| Formula | Symmetry | Method | Remark | Result |
|---|---|---|---|---|
| In4BiTe2(310) surface | I41/amd | r2SCAN+rVV10 | - | surface energy per unit area 0.37 J m⁻² |
| Ag2SiTe3 | Cc | r2SCAN + spin-orbit coupling | The undoped crystal's own electrons and holes change the coefficient by 10 μV/K or more up to 10¹⁸ per cm³ at 600 K and up to 10¹⁹ at 900 K, and the second set's often at heavier doping and lower temperature too. Those values hang on the gap, and on giving electrons and holes the same relaxation time. r2SCAN usually makes a gap too narrow. HSE06 gives these bands a gap of 0.94 eV | S_undoped(300 K) with DOS scattering -927 μV/K; S_undoped(600 K) with DOS scattering -479 μV/K; S_undoped(900 K) with DOS scattering -318 μV/K |